Computed values

Formula & Space group & Method & Share of polar phonons in the pure crystal's scattering of holes at 600 K [%] & Ratio of the best axis's peak power factor with holes at 600 K by AMSET to the worst axis's at that doping & Peak power factor with holes at 600 K by AMSET along the best axis [μW/(cm K²)] & Conductivity with 10¹⁹ holes per cm³ at 600 K by AMSET [S/cm] & Mobility with 10¹⁹ holes per cm³ at 600 K by AMSET [cm²/(V s)] \\
\hline
monoclinic Cd$_{2}$S$_{3}$Zn & Cc, #9 & AMSET without the carriers' screening of phonons (r2SCAN's bands fitted to HSE06's, with spin-orbit coupling) & 92 & 1.1 & 15.2 & 11 & 7 \\